First-principles data

At the derived from HSE06 and from an estimate of the branch point (r2SCAN) level, ordered CdTe₀.₂₅S₀.₇₅ [R3m, rhombohedral] shows a shifted height of the branch point above the valence-band top of 0.543 eV.